Computed values

tetragonal Sc5Pt4Au in P4/mmm, No. 123 by r2SCAN meta-GGA → interband ε2 (3 eV) 3.2, interband ε2 (5 eV) 17
hexagonal Ti3MnRh2Ga3 in P-62m, No. 189 by r2SCAN meta-GGA → interband ε2 (3 eV) 23, interband ε2 (5 eV) 10
tetragonal Sr2RhZn3Sn4 in P-4m2, No. 115 by r2SCAN meta-GGA → interband ε2 (0.5 eV) 67, interband ε2 (0.75 eV) 33, interband ε2 (1 eV) 36, interband ε2 (1.25 eV) 18, interband ε2 (1.5 eV) 14, interband ε2 (2 eV) 16
AgBiGeTe3 in Imm2 by r2SCAN+rVV10 → interband ε2 (3 eV) 11, interband ε2 (5 eV) 3.1
trigonal Zr3Cu4Zn2 in P-3m1, No. 164 by r2SCAN meta-GGA → interband ε2 (3 eV) 14, interband ε2 (5 eV) 9.4
La2Pd2Pt4P in I4/mmm by r2SCAN meta-GGA → interband ε2 (3 eV) 13, interband ε2 (5 eV) 9.4
cubic TiPdCuZn in F-43m, No. 216 by r2SCAN meta-GGA → interband ε2 (0.5 eV) 51, interband ε2 (0.75 eV) 55, interband ε2 (1 eV) 29, interband ε2 (1.25 eV) 18, interband ε2 (1.5 eV) 20, interband ε2 (2 eV) 15
Ca4HgSn2 in R-3m by r2SCAN meta-GGA → interband ε2 (0.5 eV) 0.02, interband ε2 (0.75 eV) 1.9, interband ε2 (1 eV) 13, interband ε2 (1.25 eV) 30, interband ε2 (1.5 eV) 24, interband ε2 (2 eV) 25
Y2MgIn in P4/mmm by r2SCAN meta-GGA → interband ε2 (0.5 eV) 3.9, interband ε2 (0.75 eV) 7.1, interband ε2 (1 eV) 19, interband ε2 (1.25 eV) 31, interband ε2 (1.5 eV) 30, interband ε2 (2 eV) 21
hexagonal HfZnGa in P-6m2, No. 187 by r2SCAN meta-GGA → interband ε2 (3 eV) 15, interband ε2 (5 eV) 14
orthorhombic SrRh2Al5 in Immm, No. 71 by r2SCAN meta-GGA → interband ε2 (0.5 eV) 61, interband ε2 (0.75 eV) 58, interband ε2 (1 eV) 39, interband ε2 (1.25 eV) 29, interband ε2 (1.5 eV) 18, interband ε2 (2 eV) 9.7
cubic Ba6Pb2NF in Fm-3m, No. 225 by r2SCAN+rVV10 → interband ε2 (0.5 eV) 15, interband ε2 (0.75 eV) 14, interband ε2 (1 eV) 13, interband ε2 (1.25 eV) 11, interband ε2 (1.5 eV) 11, interband ε2 (2 eV) 14
tetragonal Hf2MnIr in P4/mmm, No. 123 by r2SCAN meta-GGA → interband ε2 (0.5 eV) 17, interband ε2 (0.75 eV) 14, interband ε2 (1 eV) 16, interband ε2 (1.25 eV) 17, interband ε2 (1.5 eV) 16, interband ε2 (2 eV) 25
tetragonal Zr4RhCu in I422, No. 97 by r2SCAN meta-GGA → interband ε2 (0.5 eV) 133, interband ε2 (0.75 eV) 87, interband ε2 (1 eV) 58, interband ε2 (1.25 eV) 38, interband ε2 (1.5 eV) 30, interband ε2 (2 eV) 22
monoclinic Ca8CuN2 in C2/m, No. 12 by r2SCAN meta-GGA → interband ε2 (0.5 eV) 45, interband ε2 (0.75 eV) 27, interband ε2 (1 eV) 16, interband ε2 (1.25 eV) 10, interband ε2 (1.5 eV) 7.2, interband ε2 (2 eV) 5.0
HoPdTl in P-62m by r2SCAN meta-GGA → interband ε2 (0.5 eV) 33, interband ε2 (0.75 eV) 31, interband ε2 (1 eV) 37, interband ε2 (1.25 eV) 24, interband ε2 (1.5 eV) 25, interband ε2 (2 eV) 19
cubic Nb3W5 in Im-3m, No. 229 by r2SCAN meta-GGA → interband ε2 (3 eV) 20, interband ε2 (5 eV) 23
rhombohedral LaY2Cu2Al7 in R-3m, No. 166 by r2SCAN meta-GGA → interband ε2 (3 eV) 16, interband ε2 (5 eV) 8.5
tetragonal SrY3In4 in P4/mmm, No. 123 by r2SCAN meta-GGA → interband ε2 (0.5 eV) 12, interband ε2 (0.75 eV) 19, interband ε2 (1 eV) 28, interband ε2 (1.25 eV) 30, interband ε2 (1.5 eV) 30, interband ε2 (2 eV) 27
tetragonal Eu2O2Te in I4/mmm, No. 139 by r2SCAN meta-GGA → interband ε2 (0.5 eV) 28, interband ε2 (0.75 eV) 8.8, interband ε2 (1 eV) 3.3, interband ε2 (1.25 eV) 1.5, interband ε2 (1.5 eV) 1.5, interband ε2 (2 eV) 0.29
monoclinic BaCu3Ga2 in C2/m, No. 12 by r2SCAN meta-GGA → interband ε2 (3 eV) 8.6, interband ε2 (5 eV) 5.3
cubic NbCo4Au in F-43m, No. 216 by r2SCAN meta-GGA → interband ε2 (0.5 eV) 98, interband ε2 (0.75 eV) 47, interband ε2 (1 eV) 47, interband ε2 (1.25 eV) 40, interband ε2 (1.5 eV) 38, interband ε2 (2 eV) 24
antiperovskite Ni3CdN by r2SCAN meta-GGA → interband ε2 (3 eV) 11, interband ε2 (5 eV) 11
hexagonal ErPt2Sn in P63/mmc, No. 194 by r2SCAN meta-GGA → interband ε2 (0.5 eV) 40, interband ε2 (0.75 eV) 19, interband ε2 (1 eV) 31, interband ε2 (1.25 eV) 32, interband ε2 (1.5 eV) 15, interband ε2 (2 eV) 11
tetragonal Ba5AuZn4 in P4/mmm, No. 123 by r2SCAN meta-GGA → interband ε2 (0.5 eV) 40, interband ε2 (0.75 eV) 23, interband ε2 (1 eV) 21, interband ε2 (1.25 eV) 16, interband ε2 (1.5 eV) 11, interband ε2 (2 eV) 11
cubic V3Te in Pm-3n, No. 223 by r2SCAN meta-GGA → interband ε2 (0.5 eV) 36, interband ε2 (0.75 eV) 25, interband ε2 (1 eV) 30, interband ε2 (1.25 eV) 51, interband ε2 (1.5 eV) 45, interband ε2 (2 eV) 39
tetragonal YNi4Zn2 in I4/mmm, No. 139 by r2SCAN meta-GGA → interband ε2 (3 eV) 11, interband ε2 (5 eV) 5.2
cubic CuAl in Pm-3m, No. 221 by r2SCAN meta-GGA → interband ε2 (0.5 eV) 32, interband ε2 (0.75 eV) 46, interband ε2 (1 eV) 61, interband ε2 (1.25 eV) 51, interband ε2 (1.5 eV) 51, interband ε2 (2 eV) 37
La2RhPd3In2 in P3m1 by r2SCAN meta-GGA → interband ε2 (0.5 eV) 91, interband ε2 (0.75 eV) 42, interband ε2 (1 eV) 25, interband ε2 (1.25 eV) 18, interband ε2 (1.5 eV) 16, interband ε2 (2 eV) 10
ScHfN2 in R-3m by r2SCAN meta-GGA → interband ε2 (0.5 eV) 1.7, interband ε2 (0.75 eV) 1.1, interband ε2 (1 eV) 0.94, interband ε2 (1.25 eV) 0.61, interband ε2 (1.5 eV) 0.39, interband ε2 (2 eV) 0.18
tetragonal Rh2CoSb in I4/mmm, No. 139 by r2SCAN meta-GGA → interband ε2 (0.5 eV) 15, interband ε2 (0.75 eV) 14, interband ε2 (1 eV) 16, interband ε2 (1.25 eV) 17, interband ε2 (1.5 eV) 21, interband ε2 (2 eV) 24
Y8SbTe4Se3 in R-3m by r2SCAN+rVV10 → interband ε2 (3 eV) 4.2, interband ε2 (5 eV) 8.1